Calculated properties

Calculations on tetragonal Han purple (BaCuSi2O6) in I4/mmm with r²SCAN yield a cell volume V of 555.6 Å³ and a number of atoms in the cell of 40.
Calculations on tetragonal BiGa2Sb in P-4m2 with GGA-PBEsol yield a cell volume V (Z = 1) of 120.3 Å³.
With PET-OMat-S (machine-learned potential), we obtain for hexagonal NiRh5 in P-6m2 a cell volume V (6 atoms) of 81.97 Å³.
With optB88-vdW, we obtain for full-Heusler Ru2SiTi a cell volume V (Z = 4) of 216.0 Å³.
Calculations on hexagonal RuSiZr in P-62m with TM yield a cell volume V (9 atoms) of 141.5 Å³.
With r²SCAN, we obtain for trigonal CdSe3Zn2 in P3m1 a cell volume V of 296.3 Å³, a number of atoms in the cell of 12 and a volume per atom of 24.69 Å³.
With MACE-MPA-0 (machine-learned potential), we obtain for monoclinic AsIr4Sb3Te4 in Cm a cell volume V (24 atoms) of 549.1 Å³.
Calculations on orthorhombic Al3As4Ga in Amm2 with GGA-PBEsol yield a cell volume V of 365.9 Å³ and a number of formula units Z of 2.
With r²SCAN, we obtain for Mg3Zr9C2N10 in Cmmm a cell volume V of 570.2 Å³, a number of formula units Z of 2 and a volume per atom of 11.88 Å³.
With r²SCAN, we obtain for hexagonal FTeY in P-6m2 a cell volume V (Z = 1) of 63.35 Å³.
Calculations on Ta in Im-3m with SCAN yield a cell volume V (2 atoms) of 35.11 Å³ and a volume per atom of 17.56 Å³.
With PBE+D4, we obtain for NaAgO in I4/mmm a cell volume V of 412.5 Å³ and a number of atoms in the cell of 24.
Calculations on monoclinic AlAs2In2P in Pm with r²SCAN yield a cell volume V of 307.2 Å³ and a number of formula units Z of 2.
Calculations on L10 InMg with r²SCAN yield a cell volume V of 45.15 Å³, a number of formula units Z of 1 and a volume per atom of 22.57 Å³.
With r²SCAN, we obtain for cubic AlC4Zr3 in Pm-3m a cell volume V of 99.76 Å³, a number of atoms in the cell of 8 and a volume per atom of 12.47 Å³.
Calculations on monoclinic Ag2Al9Cu in C2/m with PET-OMat-S (machine-learned potential) yield a cell volume V (Z = 2) of 392.7 Å³.